| crystal | space group | system | functional | remark | result |
|---|---|---|---|---|---|
| magnesium cyanamide | #166 | -3% axial strain along [11-20] at fixed cross-section | DFT (r2SCAN) | - | total energy per atom referenced to zero strain 5.653 meV atom⁻¹; uniaxial normal stress (compression negative) -5.293 GPa |
| AgCuZrSe3 (silver copper zirconium selenide) | #11 | - | DFT (r2SCAN) | - | ΔE_hull 24 meV atom⁻¹; atomisation energy per atom 4.19 eV/atom; density 6.32 g/cm³ |
| Y2Ni3PtP4 (yttrium nickel platinum phosphide) | #115 | - | DFT (r2SCAN) | - | Y-4d N(EF) per eV per Y atom 0.31; Ni-3d N(EF) per eV per Ni atom 0.43; Pt-5d N(EF) per eV per Pt atom 0.34; P-3p N(EF) per eV per P atom 0.23 |
| monoclinic Lu2WO6(101)/trigonal silica(10-10) | - | - | r2SCAN+rVV10 with HSE06 band edges | - | valence band discontinuity ΔEv (positive if higher in Lu2WO6) 0.273 eV; conduction band discontinuity ΔEc (positive if higher in Lu2WO6) -2.85 eV |
| tilasite (CaMgAsO4F) | - | - | MGGAC | - | computed lowest direct band-gap energy E_dir 5.555 eV |
| BaCo2F6 | P-31m | - | r2SCAN+U | - | magnetic moment 0.67 μB per atom |
| gallium arsenide | - | nearest-neighbor N_As–O_As pair | hybrid DFT (HSE06) | - | pair binding energy (Fermi level at the valence band maximum, isolated defects minus complex) 0.23 eV; pair binding energy (Fermi level in the middle of the gap, isolated defects minus complex) 0.23 eV; pair binding energy (neutral pair from neutral constituents, isolated defects minus complex) 0.36 eV |
| C12H16B2Mg | #14 | - | hybrid DFT (HSE06) | - | computed energy band gap 4.11 eV |
| vertical In2Se3-oct/molybdenum diselenide heterostructure of monolayers | - | - | r2SCAN+rVV10 with HSE06 band edges | this method failed a lab check: barrier for holes | valence band discontinuity ΔEv (positive if higher in MoSe2) 1.11 eV |
| BiTeF | #186 | - | DFT (LDA) | - | incompressibility 38 GPa |
| Ba-Rh-Bi compound Ba3Rh2Bi4 | #12 | - | r2SCAN+rVV10 | - | average interband dielectric loss factor ε″ over the 800–2500 nm band 24 |
| RbKMg2As2 (rubidium potassium magnesium arsenide) | #99 | - | r2SCAN+rVV10 | - | atomic volume 27.3 Å3/atom |
| C20H10N2 | #2 | at 6 GPa | PBEsol+D3 | - | CBM effective mass 2.30 mₑ |
| two-layer BiTeCl slab | - | - | r2SCAN+rVV10 | - | separation energy per unit area 0.214 J m-2; shear stiffness 12.9 GPa/nm; spacing between the closest atomic planes of the two layers 3.00 Å |
| MnPt3O8 | R-3m | - | r2SCAN+rVV10 shifted to the HSE06 gap | - | refractive index n (λ → ∞) 2.64; ε_inf 6.95; refractive index at 589 nm 2.83; birefringence in the long-wavelength limit 0.654; refractive-index anisotropy at 589 nm 0.779; threshold energy for direct absorption of 1 per micrometer 2.71 eV |
| Ba-Sr-Mg compound Ba3SrMg | #12 | - | DFT (r2SCAN) | - | shear elastic modulus 6.1 GPa; elastic modulus (E) 15.3 GPa; Poisson's ratio (μ) 0.25; density 3.18 g/cm³; bulk modulus (K) 10.4 GPa; elastic anisotropy (universal index) 1.6 |